Calculated properties

r2SCAN+U gives rhombohedral KFeSe2O8 (R-3) an electron density of states mass of 14 m_e, an effective density of conduction states at 300 K of 1.3e+21 per cm³, a distance to the next conduction band of its spin of 0.00 eV, a hole mass of 6.7 m_e, a hole density of states mass of 8.8 m_e and an effective density of valence states at 300 K of 6.5e+20 per cm³.

r2SCAN+rVV10 predicts that triclinic C22H12N6NiS4 (P-1) has an electron density of states mass of 3.3 m_e, an effective density of conduction states at 300 K of 1.5e+20 per cm³, a distance to the next conduction band of its spin of 0.21 eV, a hole mass of 2.4 m_e, a hole density of states mass of 3.2 m_e and an effective density of valence states at 300 K of 1.5e+20 per cm³.

r2SCAN meta-GGA gives AgHfGeO5 (C2/c) an electron density of states mass of 12 m_e, an effective density of conduction states at 300 K of 1.1e+21 per cm³, a distance to the next conduction band of its spin of 0.00 eV, a hole mass of 8.5 m_e, a hole density of states mass of 9.4 m_e and an effective density of valence states at 300 K of 7.2e+20 per cm³.

r2SCAN meta-GGA gives monoclinic ScAsO3 (C2/c) an electron density of states mass of 2.7 m_e, an effective density of conduction states at 300 K of 1.1e+20 per cm³, a distance to the next conduction band of 0.08 eV, a hole mass of 7.7 m_e, a hole density of states mass of 15 m_e and an effective density of valence states at 300 K of 1.5e+21 per cm³.

r2SCAN meta-GGA predicts that tetragonal Bi2PdFeZr2 (I-42d) has an electron density of states mass of 1.5 m_e, an effective density of conduction states at 300 K of 4.7e+19 per cm³, a distance to the next conduction band of 0.00 eV, a hole mass of 1.8 m_e, a hole density of states mass of 5.8 m_e and an effective density of valence states at 300 K of 3.5e+20 per cm³.

r2SCAN meta-GGA predicts that orthorhombic PdSr2O4 (Pbam) has an electron density of states mass of 6.5 m_e, an effective density of conduction states at 300 K of 4.2e+20 per cm³, a distance to the next conduction band of 0.00 eV, a hole mass of 2.1 m_e, a hole density of states mass of 2.2 m_e and an effective density of valence states at 300 K of 8.1e+19 per cm³.

r2SCAN meta-GGA gives monoclinic FeCu4Ge2S7 (C2) an electron density of states mass of 7.0 m_e, an effective density of conduction states at 300 K of 4.6e+20 per cm³, a distance to the next conduction band of its spin of 0.01 eV, a hole mass of 1.5 m_e, a hole density of states mass of 2.6 m_e and an effective density of valence states at 300 K of 1.1e+20 per cm³.

r2SCAN+rVV10 predicts that rhombohedral Al2NiS4 (R-3m) has an electron density of states mass of 4.5 m_e, an effective density of conduction states at 300 K of 2.4e+20 per cm³, a distance to the next conduction band of its spin of 0.11 eV, a hole mass of 1.0 m_e, a hole density of states mass of 2.9 m_e and an effective density of valence states at 300 K of 1.2e+20 per cm³.

r2SCAN+rVV10 gives monoclinic NpBiRb2S4 (P2/m) an electron density of states mass of 0.74 m_e, an effective density of conduction states at 300 K of 1.6e+19 per cm³, a distance to the next conduction band of its spin of 0.07 eV, a hole mass of 12 m_e, a hole density of states mass of 9.5 m_e and an effective density of valence states at 300 K of 7.4e+20 per cm³.

r2SCAN meta-GGA gives orthorhombic SnSm2S5 (Pbam) an electron density of states mass of 0.22 m_e, an effective density of conduction states at 300 K of 2.6e+18 per cm³, a distance to the next conduction band of 1.08 eV, a hole mass of 1.0 m_e, a hole density of states mass of 1.6 m_e and an effective density of valence states at 300 K of 5.1e+19 per cm³.

r2SCAN+rVV10 gives monoclinic C7H8N2O (P21) an electron density of states mass of 3.6 m_e, an effective density of conduction states at 300 K of 1.7e+20 per cm³, a distance to the next conduction band of 0.12 eV, a hole mass of 3.6 m_e, a hole density of states mass of 5.6 m_e and an effective density of valence states at 300 K of 3.3e+20 per cm³.

r2SCAN meta-GGA gives YIn2CrS6 (R3) an electron density of states mass of 4.4 m_e, an effective density of conduction states at 300 K of 2.3e+20 per cm³, a distance to the next conduction band of its spin of 0.01 eV, a hole mass of 3.3 m_e, a hole density of states mass of 5.1 m_e and an effective density of valence states at 300 K of 2.9e+20 per cm³.